{"compound": "InVTe2O8", "space_group": "P21/c", "method": "r²SCAN+rVV10", "elastic constant C46 [GPa]": -2.6}
{"compound": "Ru3Ir", "space_group": "P63/mmc", "method": "r2SCAN meta-GGA", "magnetization M [μB/atom]": 0.0}
{"compound": "Ag4Au2TaNbS8", "space_group": "P-4m2", "system": "-1% biaxial strain in the (001) plane", "method": "r2SCAN meta-GGA", "lowest zone-centre optic mode frequency (negative when imaginary) [cm⁻¹]": 12.79}
{"compound": "Cu2AsSe2S", "space_group": "Cmc21", "method": "r2SCAN meta-GGA", "elastic constant C11 [GPa]": 90.3, "elastic constant C12 [GPa]": 42.4, "elastic constant C13 [GPa]": 33.8, "elastic constant C22 [GPa]": 57.0, "elastic constant C23 [GPa]": 36.6, "elastic constant C33 [GPa]": 109}
{"compound": "Ti₂Mn₃Si", "space_group": "P6₃/mmc", "method": "r2SCAN meta-GGA", "remark": "the magnetic order is undecided", "maximum on-site magnetic moment [Bohr magnetons]": 2.35, "μ_0M [T]": 0.17, "magnitude of the spin polarization at the Fermi level [%]": 19}
{"compound": "SrLaBi₂S₆", "space_group": "P2₁/c", "method": "r²SCAN+rVV10", "electron density-of-states effective mass [mₑ]": 1.7, "conduction-band effective DOS at room temperature [cm⁻³]": 5.6e+19, "energy of the next conduction band above the lowest one [eV]": 0.00, "effective mass of a hole (m*_h) [mₑ]": 1.2, "hole DOS effective mass [mₑ]": 2.2, "effective DOS N_v (T = 300 K) [cm⁻³]": 8e+19}
{"compound": "HfSnO₄", "space_group": "Cmmm", "system": "point defect N_O, 4i Wyckoff site with reduced coordinates (0, 0.31, 0)", "method": "HSE06 hybrid DFT", "remark": "further charges may be stable", "(0/−1) CTL above the VBM [eV]": 2.33, "(0/−1) CTL below the CBM [eV]": 1.78}
{"compound": "Sr3Ru2Sb4O18", "space_group": "P-31m", "method": "r2SCAN meta-GGA", "V/N [Å^3/atom]": 14}
{"compound": "Ti6ZnSe2", "space_group": "P-62m", "method": "r2SCAN meta-GGA", "E_form [eV/atom]": -0.6}
{"compound": "In2F3", "space_group": "C2/m", "method": "HSE06 + SOC", "900 K thermoelectric power (TEP) without doping [uV/K]": -172}
{"compound": "VCrRh₆", "space_group": "P6̄m2", "method": "r2SCAN meta-GGA", "EFG V_zz (V) [×10²¹ V/m²]": -0.96, "electric field gradient asymmetry η at the vanadium nucleus": 0.00, "size of the V NMR quadrupolar coupling C_Q [MHz]": 1.20, "max. NQR freq. (V) [MHz]": 0.258, "EFG V_zz (Cr) [×10²¹ V/m²]": -0.20, "electric field gradient asymmetry η at the chromium nucleus": 0.00}
{"compound": "VNi₄Pt", "space_group": "P2₁/m", "method": "r2SCAN meta-GGA", "magnetization M [μB/atom]": 0.2}